Calculated properties

With PET-OMat-S (machine-learned potential), we obtain for ordered PdTe0.25S1.75 (R3) a conventional cell volume (hexagonal axes, 36 atoms) of 670.6 Å³ and a volume per atom of 18.63 Å³.
With SevenNet-0+D3(BJ) (machine-learned potential), we obtain for LaTlI (P-3m1) a cell volume (6 atoms) of 216.6 Å³.
Calculations on Ni3Fe2Co3 (Pm) with PBEsol (remark: doubtful: the run may have ended in a false, metastable or unconverged electronic or spin state) yield a cell volume (Z = 1) of 82.56 Å³.
With PET-OMat-S (machine-learned potential), we obtain for La2Zn17 (R-3m) a unit-cell volume (hexagonal axes) of 965.9 Å³, a number of formula units Z of 3 and a volume per atom of 16.95 Å³.
With PBEsol, we obtain for Ti6Al2N (Fm-3m) a unit-cell volume (36 atoms) of 532.0 Å³.
Calculations on HfMoGe (Pnma) with r²SCAN yield a volume of the conventional unit cell of 204.9 Å³ and a number of formula units Z of 4.
With LDA, we obtain for LiCdPS4 (I-4) a unit-cell volume of 303.2 Å³ and a number of formula units Z of 2.
With r²SCAN, we obtain for Ta3Fe3BP2 (P-62m) a conventional cell volume (Z = 1) of 111.8 Å³.